Crystal & Symmetry & System & experimental value & Theory & Remark & Result \\
\hline
Ta6Mo5Pt & Immm & - & - & r2SCAN meta-GGA & - & reflectance at 450 nm 54 %; reflectance at 550 nm 60 %; reflectance at 633 nm 62 %; reflectance at 650 nm 62 % \\
MnAs2O7 & P21 & - & - & r2SCAN+U & Some of its fitted couplings may be false, so none of these values can be relied on & ⟨μ_spin(Mn)⟩ including induced moments 3 μB \\
Sr-Au-Al compound Sr2Au2Al3 & C2/m & - & - & r2SCAN meta-GGA & - & stiffness matrix element C46 -1.1 GPa \\
CaCuMg6O8 & P4/mmm & - & - & r2SCAN meta-GGA & - & site-resolved magnetic moment (Cu) 0.64 μB \\
Ba4PbTi2SnO12 & P4/mmm & - & - & HSE06 hybrid DFT & - & computed E_gap 2.93 eV \\
sodium manganese rhodium oxide Na3MnRh3O8 & R-3m & - & - & r2SCAN+U & - & VB1–VB2 splitting in the spin channel of the VBM 0.00 eV \\
potassium zinc arsenide KZnAs & P6_3/mmc & - & - & r2SCAN+rVV10 & - & average volume of potassium atoms by Bader partitioning 21.6 Å3; average volume of zinc atoms by Bader partitioning 19.8 Å3; average volume of arsenic atoms by Bader partitioning 35.7 Å3 \\
europium ruthenium arsenide EuRu2As2 & - & (101)-oriented film, with a thickness of about 8 Å & - & PBEsol+U & - & D(E) averaged from about 0.2 eV below to about 0.2 eV above EF 0.836 states/eV per atom; spin polarisation of the electronic states near the Fermi level 2.84 %; maximum local spin moment 6.731 μB \\
lead oxide PbO2 & C2/m & n-type carriers & - & HSE06 with spin–orbit coupling & - & largest ratio of power factor to scattering time at 300 K 1.8 ×10¹⁰ W/(m K² s); largest ratio of power factor to scattering time at 600 K 4.9 ×10¹⁰ W/(m K² s); largest ratio of power factor to scattering time at 900 K 8.9 ×10¹⁰ W/(m K² s) \\
manganese cobalt gallium silicide Mn2Co4GaSi & R-3m & - & - & r2SCAN meta-GGA & - & bare conduction-electron plasma energy Ep 3.47 eV; lowest principal unscreened plasma frequency 3.42 eV; solar absorptance αs (opaque) 50 %; visible light transmittance of a 10 nm film 26 %; mean ε2 over 800–2500 nm (interband only, no Drude term) 21 \\
Fe-Ni compound FeNi3 & P4/mmm & - & FeNi3 (Cu3Au type, Pm-3m): saturation moment per atom 1.2 μB (ordered, approximate) & r2SCAN meta-GGA & - & magnetization M 1.24 μB/atom \\
zirconium titanium nitride Zr2Ti2N3 & C2/m & - & - & r2SCAN meta-GGA & - & CIELAB lightness L* 78; CIE 1976 a* coordinate -2; CIELAB b* (+ yellow, − blue) -1; chroma in the CIE L*a*b* colour space 2 \\